Computed values

r²SCAN gives NiRh4ZnAl2 [P4/mmm] a main component V_zz of the EFG tensor at Zn of -0.05 ×10²¹ V/m², a η_Q(Zn) of 0.00, a Zn quadrupolar coupling magnitude of 0.136 MHz and a highest ν_NQR(Zn) of 0.041 MHz.